First-principles data

La<sub>2</sub>Pt<sub>6</sub>ZnP (No. 59)
functional: r2SCAN
cell volume V (Z = 2): 394.4 Å³

Co3Pd5 (Cmmm)
functional: r2SCAN
unit cell volume: 219.7 Å³
number of atoms in the cell: 16

Ba<sub>4</sub>B<sub>11</sub>O<sub>20</sub>F (No. 36)
functional: rev-vdW-DF2
cell volume (144 atoms): 1745 Å³

TiNi<sub>4</sub>Pt (No. 216)
functional: PBEsol
cell volume V: 283.0 Å³
number of atoms in the cell: 24

Sr<sub>3</sub>ZnIn<sub>2</sub> (No. 123)
functional: r2SCAN
unit cell volume: 192.4 Å³
number of formula units Z: 1

cesium sulfide (Cs<sub>2</sub>S) (No. 164)
functional: HSE06+D3
unit cell volume: 127.3 Å³
number of atoms in the cell: 3

Ni<sub>6</sub>Cd<sub>3</sub>Sn<sub>2</sub> (No. 12)
functional: r2SCAN
unit cell volume (44 atoms): 689.9 Å³
volume per atom: 15.68 Å³

ZrB (Cmcm)
functional: LDA
unit-cell volume: 103.3 Å³
number of atoms in the cell: 8

SrRh<sub>2</sub>As<sub>2</sub> (No. 139)
functional: PET-OMAD-S (machine-learned potential)
unit cell volume: 193.1 Å³
number of formula units Z: 2

Ag2CuAl2 (R3m)
functional: PBEsol
unit cell volume (hexagonal axes): 229.6 Å³
number of atoms in the cell: 15
volume per atom: 15.31 Å³

zinc oxide (ZnO) (No. 216)
functional: r2SCAN
unit cell volume (Z = 4): 94.72 Å³

In<sub>6</sub>WO<sub>12</sub> (No. 148)
functional: r2SCAN
unit cell volume (hexagonal axes): 911.4 Å³
number of atoms in the cell: 57

Ni<sub>2</sub>RuRh<sub>5</sub> (No. 139)
functional: r2SCAN
unit cell volume (Z = 2): 210.7 Å³

Nb<sub>3</sub>O<sub>7</sub> (No. 119)
functional: PBEsol
cell volume V (Z = 2): 270.8 Å³
volume per atom: 13.54 Å³

Fe<sub>2</sub>Co<sub>13</sub> (No. 2)
functional: r2SCAN
volume of the unit cell: 164.2 Å³
number of formula units Z: 1

Ba<sub>11</sub>Sr<sub>4</sub>LaO<sub>16</sub> (No. 139)
functional: r²SCAN0
unit cell volume (64 atoms): 1265 Å³

ZrTa<sub>2</sub>Fe<sub>3</sub> (No. 123)
functional: PBEsol
cell volume: 86.20 Å³
number of atoms in the cell: 6

BeBrCl (No. 12)
functional: r²SCAN+rVV10
unit-cell volume (Z = 4): 289.3 Å³

manganese monosilicide (MnSi) (No. 221)
functional: rMS-RPBEl
cell volume: 21.35 Å³
number of atoms in the cell: 2

AgLiWO<sub>4</sub> (No. 82)
functional: HSE06
unit cell volume: 228.9 Å³
number of formula units Z: 2

open-framework silicon (Si24)
functional: r2SCAN
cell volume V: 520.8 Å³
number of atoms in the cell: 24

ordered Pd<sub>2</sub>Si<sub>0.5</sub>Ge<sub>0.5</sub> (No. 187)
functional: PBEsol
unit cell volume (6 atoms): 85.41 Å³

DyFeB4 (Pbam)
functional: r2SCAN
unit cell volume: 228.7 Å³
number of atoms in the cell: 24

Hf<sub>2</sub>PtGe<sub>2</sub> (No. 12)
functional: PBEsol
conventional cell volume (20 atoms): 348.0 Å³
volume per atom: 17.40 Å³